| formula | space group | case | theory | remark | formation energy (EF = Eg/2) [eV] |
|---|---|---|---|---|---|
| prilocaine (C13H20N2O) | P-1, no. 2 | V_{O} defect, assuming phase equilibrium with the bulk decomposition products | r2SCAN+rVV10 with HSE06 band edges | further charges may be stable | 1.77 |
| AgHg2AlTe4 | I-42m, no. 121 | V_{Ag} defect, Δμ at the growth limit of lowest defect ΔHf | r2SCAN+rVV10 with HSE06 band edges | - | 0.16 |
| pyrope (Mg3Al2Si3O12) | - | H_{i} defect, Δμ at the growth limit of lowest defect ΔHf | r2SCAN with HSE06 band edges | - | 1.57 |
| CuAu-ordered InAlAs2 | P-4m2 | As on Al's site, in the growth that favours it most | r2SCAN+rVV10 with HSE06 band edges | - | 1.35 |
| scandium(III) sulfide (Sc2S3) | Fddd, no. 70 | Zr_{Sc} defect, 16g position, fractional coordinates 0.12, 0.12, 0.04, growth environment where the defect forms most readily | r2SCAN with HSE06 band edges | further charges may be stable | -0.65 |
| Tb3Cu3Sb4 | I-43d, no. 220 | H_{i} defect, Δμ at the growth limit of lowest defect ΔHf | r2SCAN with HSE06 band edges | - | 1.43 |
| Hg2ZnS3 | Cmc21 | Hg vacancy, in the growth that favours it most | r2SCAN with HSE06 band edges | further charges may be stable | 1.74 |
| TiGeTe6 | C2/m | N on Te's site, site 4i at 0.37 0 0.54, in the growth that favours it most | r2SCAN+rVV10 with HSE06 band edges | - | 2.55 |
| wollastonite (CaSiO3) | P-1 | interstitial O, in the growth that favours it most | r2SCAN with HSE06 band edges | - | 2.28 |
| AgAlGe2O6 | C2/c, no. 15 | F_{O} defect, 8f site at (0.12, 0.11, 0.69), in equilibrium with the host's decomposition products | r2SCAN with HSE06 band edges | - | 1.90 |
| ordered Cs0.4Rb0.6Br | C2/m, no. 12 | H_{i} defect, Δμ at the growth limit of lowest defect ΔHf | r2SCAN+rVV10 with HSE06 band edges | - | 1.97 |
| Sr2RhTaO6 | I4/m, no. 87 | Li_{Sr} defect, Δμ at the growth limit of lowest defect ΔHf | r2SCAN with HSE06 band edges | further charges may be stable | 0.68 |
| C6H4CsNO3 | P21/c, no. 14 | F_{O} defect, defect on 4e at 0.14, 0.49, 0.16, at the chemical potentials of the phases the host would decompose to | r2SCAN+rVV10 with HSE06 band edges | further charges may be stable | 1.85 |
| α-zinc metaphosphate | - | O_{i} defect, Δμ at the growth limit of lowest defect ΔHf | r2SCAN with HSE06 band edges | further charges may be stable | 3.29 |
| kesterite Cu2BeSnSe4 | - | Cu_{Be} defect, Δμ at the growth limit of lowest defect ΔHf | r2SCAN with HSE06 band edges | further charges may be stable | 0.21 |
| gallium nitride (GaN) | - | C_{Ga} defect, Δμ at the growth limit of lowest defect ΔHf | r2SCAN with HSE06 band edges | further charges may be stable | 4.14 |